| compound | space group | functional | result |
|---|---|---|---|
| Ge2ZrNbO6 | Pmm2, #25 | r²SCAN | cell volume V (10 atoms) 136.7 Å³ |
| NaTl2RhF6 | Fm-3m, #225 | r²SCAN | volume of the conventional unit cell 610.4 Å³; number of atoms in the cell 40; volume per atom 15.26 Å³ |
| TaNbGe | P3m1, #156 | r²SCAN | volume of the conventional unit cell (Z = 1) 54.67 Å³; volume per atom 18.22 Å³ |
| Tl2ZrI4Br2 | C2/m | r2SCAN+rVV10 | cell volume (Z = 2) 659.9 Å³ |
| PdTl2Cl6 | Fm-3m, #225 | HSE06 | unit-cell volume (36 atoms) 991.5 Å³ |
| Y4As2Te3 | P-6m2, #187 | PET-MAD-S 1.6+D3(BJ) (machine-learned potential) | cell volume V (Z = 1) 286.6 Å³; volume per atom 31.84 Å³ |
| GeSi3C3Sn | C2, #5 | PET-OMAD-S (machine-learned potential) | volume of the unit cell (Z = 4) 440.2 Å³ |
| Cu2ZrS3 | C2/m, #12 | r²SCAN | unit-cell volume (Z = 4) 451.9 Å³ |
| Se (elemental selenium) | Pm-3m, #221 | r²SCAN | unit cell volume 22.33 Å³; number of atoms in the cell 1 |
| diamond cubic elemental tin | - | GFN1-xTB (tight binding) | volume of the unit cell 275.4 Å³; number of atoms in the cell 8 |
| Tl2HgGeS4 | I-42m, #121 | r2SCAN+rVV10 | unit-cell volume (Z = 2) 393.3 Å³ |
| LiY3S3Te2 | P-62m, #189 | LDA | unit-cell volume (Z = 1) 328.7 Å³; volume per atom 36.52 Å³ |
| V3N | P6_322, #182 | MACE-MPA-0 (machine-learned potential) | conventional cell volume (Z = 2) 93.69 Å³; volume per atom 11.71 Å³ |
| HfCo2Ni2In3 | P-4m2, #115 | MACE-MPA-0 (machine-learned potential) | unit cell volume (8 atoms) 123.3 Å³; volume per atom 15.41 Å³ |
| Sr6PdPt | R-3, #148 | r²SCAN | unit cell volume (hexagonal axes) 1035 Å³; number of atoms in the cell 24 |
| LaSi3 | P63/mmc | r²SCAN | cell volume 158.7 Å³; number of formula units Z 2 |
| LaSnO | P4/nmm | LDA | unit-cell volume 132.6 Å³; number of formula units Z 2; volume per atom 22.10 Å³ |
| Bi2Mg3Al2Te3 | Imm2 | r²SCAN | unit cell volume 663.0 Å³; number of formula units Z 2 |
| BaRh2Sb2 | I4/mmm | r²SCAN | cell volume 249.8 Å³; number of formula units Z 2 |
| Er4Zr5Co2As4 | P4/mbm, #127 | GGA-PBE | volume of the conventional unit cell (Z = 2) 610.2 Å³ |
| Y4Se3 | R-3m, #166 | GGA-PBEsol | unit cell volume (hexagonal axes, 21 atoms) 522.1 Å³ |
| RbLiHfF6 | Pnma, #62 | r²SCAN | conventional cell volume 566.6 Å³; number of atoms in the cell 36 |
| ZrTi3Co2Ni2Ge4 | Pm | r2SCAN+rVV10 | volume of the conventional unit cell 167.8 Å³; number of formula units Z 1; volume per atom 13.99 Å³ |
| ZnMnO3 | Pnma, #62 | r2SCAN+U | cell volume V 184.2 Å³; number of atoms in the cell 20 |
| InB2As3 | Imm2 | r²SCAN | unit cell volume 212.3 Å³; number of formula units Z 2 |
| Sr10V6O25 | P-6, #174 | r2SCAN+rVV10 | volume of the conventional unit cell 643.7 Å³; number of formula units Z 1; volume per atom 15.70 Å³ |
| Cd2Ge | Fm-3m | PET-OMat-S (machine-learned potential) | volume of the unit cell 289.8 Å³; number of atoms in the cell 12 |
| LuV2 | P6/mmm, #191 | LDA | volume of the unit cell (Z = 1) 49.75 Å³ |
| Ta3Co3N | Fd-3m | r²SCAN | cell volume (112 atoms) 1424 Å³; volume per atom 12.71 Å³ |
| CaSnN2 | Pmmn | r²SCAN | conventional cell volume (Z = 2) 122.6 Å³ |
| K5Hg3Sn2Bi | Cmc2_1, #36 | r2SCAN+rVV10 | cell volume 1574 Å³; number of formula units Z 4 |
| MgLaNi2Sb2 | P-3m1, #164 | PET-OMat-S (machine-learned potential) | unit cell volume 122.1 Å³; number of atoms in the cell 6 |